First-principles data

When amorphous In–Ga–Se–S (20 at.% In, 8 at.% Ga, 6 at.% Se and 66 at.% S) is calculated with r2SCAN+rVV10 (remark: a learned potential made the glass), the harmonic lattice specific heat C$_V$ at 500 K is 0.441 J/g·K and the harmonic lattice specific heat C$_V$ at 600 K is 0.446 J/g·K.